| Formula | Space group | Functional | Result |
|---|---|---|---|
| Hf₃TaMn₃Fe₅ | P3m1 | r2SCAN | electrons per atom (filled shells, Fe 3d) 6.7; band centre from the Fermi level (filled shells, Fe 3d) -2.41 eV |
| La5Sn4 | Pnma | r2SCAN | electrons per atom (filled shells, Sn 5p) 3.0; band centre from the Fermi level (filled shells, Sn 5p) -1.59 eV |